DFT results

r2SCAN+rVV10 gives HfGeTe3 (C2/m, no. 12) a unit cell volume (20 atoms) of 609.2 Å³. HSE06 hybrid DFT predicts that PbBiPO5 (P-1, no. 2) has a conventional cell volume of 250.7 Å³ and a number of atoms in the cell of 16. PET-OMat-S (machine-learned potential) predicts that CaCu2As2 (I4/mmm, no. 139) has a unit cell volume (10 atoms) of 181.5 Å³. DFT (PBEsol) gives Ba2ZrHfO6 (Fm-3m, no. 225) a unit cell volume of 579.7 Å³, a number of atoms in the cell of 40 and a volume per atom of 14.49 Å³. r2SCAN meta-GGA predicts that AgRb2GaF6 (P-3m1, no. 164) has a volume of the unit cell (10 atoms) of 187.9 Å³. DFT (PBEsol) predicts that Co3Ge2 (P-6m2, no. 187) has a cell volume (Z = 1) of 62.27 Å³. r2SCAN meta-GGA predicts that BaRhSi3 (I4mm, no. 107) has a unit cell volume (10 atoms) of 193.8 Å³. DFT-LDA gives Zr3GaC (Pm-3m, no. 221) a unit-cell volume of 86.47 Å³, a number of formula units Z of 1 and a volume per atom of 17.29 Å³. MACE-MPA-0 (machine-learned potential) gives Li2InGaO4 (P-6m2, no. 187) a conventional cell volume of 202.1 Å³ and a number of atoms in the cell of 16. r2SCAN meta-GGA predicts that TaMn2Pt9 (P4/mmm, no. 123) has a unit cell volume (12 atoms) of 182.6 Å³. SevenNet-l3i5 (machine-learned potential) gives CuAu2 (C2/m, no. 12) a cell volume V (12 atoms) of 194.0 Å³. HSE06 hybrid DFT gives Ga4SbAs3 (P-43m) a cell volume V of 194.4 Å³ and a number of formula units Z of 1.